DFT results

Within r²SCAN, cubic MgSi23 (Pm-3n) (600 K) is found to have a 50% quantile of the κL-weighted phonon frequency distribution for a 100 nm grain size of 126 cm^-1 and a 90% quantile of the κL-weighted phonon frequency distribution for a 100 nm grain size of 265 cm^-1.
As measured, O3Y2 (C) has a formation enthalpy of -1905.3 kJ/mol (298 K). Within r²SCAN, rhombohedral O3Y2 (R-3c) is found to have an E_f of -3.82 eV per atom.
Within r2SCAN+rVV10, the NbB(010)–Nb(110) interface (remark: this method failed its lab check) is found to have a separation work of 4.33 J/m2, a work of adhesion Wad (at most 2γ_metal) of 4.33 J/m2 and a contact angle θ of 42 deg.
the Au(111)/BAs(111)B interface, fit 2 was studied in r2SCAN+rVV10, where its minimum interfacial distance equals 2.04 Å and its interfacial dipole equals 0.153 eV.